DFT results

With r2SCAN+U+rVV10, we obtain for triclinic K2HgMnCl6 [P-1] a Curie Weiss temperature of -78 K.
Calculations on A15 V3Ge [Pm-3n] (-2.4% uniaxial strain along [110]) with PBEsol+DMFT yield a largest lasting moment of a d shell in the paramagnet of 0.307 μB, a largest instantaneous moment of a d shell of 1.889 μB and a mass enhancement of the quasiparticles of 1.321.
With r2SCAN, we obtain for Nb5PdPt4 [P4/mmm] a unscreened plasma energy of free electrons of 6.08 eV, a least unscreened plasma energy over polarisations of 5.10 eV, a lowest plasmon of 13.45 eV, a plasmonic quality −ε1/ε2 at 633 nm of 0.32, a sunlight absorbed by an opaque piece of 35 % and a daylight through a 10 nm film of 17 %.
Calculations on rhombohedral RbTl2Rh3F12 [R-3m] with r2SCAN yield an elastic constant (C11) of 84.5 GPa, an elastic constant (C12) of 31.3 GPa, an elastic constant (C13) of 15.3 GPa, an elastic constant (C33) of 38.4 GPa, an elastic constant (C44) of 7.3 GPa and an elastic constant (C14) of 1.2 GPa.
With HSE06, we obtain for orthorhombic AgGaO2 [Pna2_1] (+0.5% biaxial strain in the (100) plane) a theoretical smallest direct gap of 1.929 eV and a median energy of the optical transitions of 8.864 eV. In the lab, unstrained AgGaO2 (β, cristobalite structure, Pna21) shows a band gap of 2.18 eV.
With r2SCAN, we obtain for Cd2SeTe [R3m] a lowest optical phonon at the zone centre (negative if imaginary) of 24.26 cm⁻¹.
With r2SCAN+SOC, we obtain for tetragonal Ni2RuPt [I-4m2] a magnetic anisotropy constant of -4.90 MJ/m³, a magnetic anisotropy energy of -0.77 meV per magnetic atom and a spin magnetisation of 0.31 T.
Calculations on a neutral Vac_Se center in rhombohedral ZnAlAsSe [R3m] with r2SCAN yield a change of the net moment by a vacancy of 0.00 μB.
With PBEsol, we obtain for tetragonal MnRh2In [P4/mmm] (-2% biaxial strain in the (001) plane) a volume of 14.6 Å³ per atom.
Calculations on Y2Cr2Co15 [R-3m] with r2SCAN yield a field gradient Vzz (Y) of 6.25 ×10²¹ V/m², a field gradient's asymmetry (Y) of 0.00, a field gradient Vzz (Cr) of 5.55 ×10²¹ V/m², a field gradient's asymmetry (Cr) of 0.00, a quadrupole coupling size (Cr) of 20.1 MHz and a highest NQR line (Cr) of 10.1 MHz.
Calculations on tetragonal Sc2ZrCo5B2 [P4/mbm] with r2SCAN yield a magnetisation of 0.028 T and a spin polarisation at Fermi level of 14 %.
With HSE06, we obtain for CoCuSnBi [P3m1] a density of states within about 0.2 eV of the Fermi level of 0.437 states/eV per atom and a mean Fermi velocity of 6.656 10⁵ m/s.
Calculations on monoclinic Co2SnGe [P2_1/c] with r2SCAN yield a permittivity at 633 nm (ε1) of 3.6 and a permittivity at 633 nm (ε2) of 16.
Calculations on a Pm_Ag center in 3R-AgInO2 with HSE06 (remark: further charges may be stable; 4f levels left out) yield a transition level above valence band (+2/+1) of 1.37 eV, a transition level below conduction band (+2/+1) of 0.25 eV, a transition level above valence band (+1/0) of 1.56 eV and a transition level below conduction band (+1/0) of 0.06 eV.
Calculations on tungsten trioxide (001)/magnesium indium sulfide (100) with r2SCAN+rVV10 yield a work of separation of 1.11 J/m², a shortest distance across of 1.99 Å and an interface dipole of -0.248 eV.
With r2SCAN, we obtain for orthorhombic Ca4IrGa3 [Pmm2] a width of hyperbolic range of 0.00 eV and a mean interband ε2 from 800 to 2500 nm of 27.
Calculations on a Sc_Hf center in rutile HfO2 [P4_2/mnm] with r2SCAN with HSE06 band edges (remark: further charges may be stable) yield a transition level above valence band (0/-1) of 0.60 eV and a transition level below conduction band (0/-1) of 5.04 eV.
With PBEsol, we obtain for orthorhombic K3AgH4 [Imm2] (remark: doubtful) a hole mass (harmonic mean over directions) of 1.368 m_e.
With r2SCAN, we obtain for orthorhombic YAu7Zn5 [Imm2] an absorption of a small sphere in water (400 to 700 nm) of 19 μm²/μm³ and an absorption of a small sphere in water (700 to 1350 nm) of 2.8 μm²/μm³.
With r2SCAN, we obtain for orthorhombic BaSrSiO4 [P2_12_12_1] (remark: signs depend on the cell's orientation) a piezoelectric stress coefficient (e14) of -0.12 C/m², a piezoelectric stress coefficient (e25) of -0.04 C/m² and a piezoelectric stress coefficient (e36) of -0.03 C/m².
Calculations on MgMoN2 [P63/mmc] (+1.5% biaxial strain in the (10-10) plane) with PBEsol (remark: without LO-TO splitting) yield a highest zone-center phonon frequency of 758 cm⁻¹.
Calculations on the hexagonal HfZr (11-22) surface [P-6m2] with LDA yield a work function of 3.88 eV.
Calculations on zircon ScVO4 with r2SCAN+rVV10 yield a density of 3.81 g/cm³, an energy above competing phases of -81 meV/atom and a cohesive energy of 6.61 eV/atom. When it is measured, the density is 3600 kg/m³.
With r2SCAN, we obtain for V5W6Mo [Immm] a theoretical band gap with spin-orbit coupling of 0.00 eV.